Simulation summary

| Crystal | Space group | Case | Theory | Maximum first-shell Mo–neighbour separation r_max [Å] | Mean transverse normal strain [%] |
|---|---|---|---|---|---|
| MoSTe | Cm | -1.5% uniaxial strain along [010] | r2SCAN+D3(BJ) | 2.731 | 0.318 |